Calculated properties

Calculations on Y8S3 in R-3m with SevenNet-0 (machine-learned potential) yield a cell volume (hexagonal axes, 33 atoms) of 889.5 Å³. Calculations on PdCoB in Fmmm with PBE yield a cell volume (24 atoms) of 252.4 Å³. With r2SCAN, we obtain for B<sub>13</sub>C<sub>2</sub> in R-3m a cell volume (hexagonal axes) of 333.9 Å³ and a number of atoms in the cell of 45. Calculations on AuGaTe2 in I-42d with optB88-vdW yield a cell volume of 507.6 Å³ and a number of formula units Z of 4. Calculations on NaScSSe in P3m1 with WC yield a cell volume of 94.26 Å³, a number of formula units Z of 1 and a volume per atom of 23.57 Å³. With PET-OMAD-S (machine-learned potential), we obtain for La<sub>3</sub>AlO in Pm-3m a cell volume of 125.5 Å³ and a number of formula units Z of 1. Calculations on KBePuSe<sub>3</sub> in P2<sub>1</sub>/m with r2SCAN+rVV10 yield a cell volume (12 atoms) of 333.1 Å³. Calculations on Al<sub>2</sub>S<sub>2</sub>Se in I4<sub>1</sub>md with PET-MAD-S 1.6 (machine-learned potential) yield a cell volume of 491.8 Å³ and a number of formula units Z of 4. Calculations on Bi2Sb4As3Se3 in P-1 with HSE12 yield a cell volume of 313.3 Å³, a number of atoms in the cell of 12 and a volume per atom of 26.11 Å³. Calculations on Ru<sub>2</sub>Ga<sub>2</sub>Al in I4/mmm with r2SCAN yield a cell volume of 136.9 Å³ and a number of formula units Z of 2. With PBE, we obtain for ZnFeNiO<sub>4</sub> in Imma a cell volume (28 atoms) of 282.7 Å³. With r2SCAN, we obtain for MgPdPb in F-43m a cell volume (12 atoms) of 266.4 Å³ and a volume per atom of 22.20 Å³. Calculations on MnFePdNi in P4mm with PBEsol yield a cell volume (Z = 1) of 50.04 Å³. With MACE-MPA-0 (machine-learned potential), we obtain for Ge<sub>2</sub>Si<sub>3</sub>C<sub>3</sub>Sn<sub>2</sub> in R3m a cell volume (hexagonal axes) of 497.5 Å³ and a number of atoms in the cell of 30. Calculations on Ag5Au6Al in Cmmm with r2SCAN yield a cell volume (Z = 2) of 411.4 Å³. With r2SCAN, we obtain for Ti<sub>15</sub>VN<sub>16</sub> in Im-3m a cell volume of 604.8 Å³ and a number of formula units Z of 2.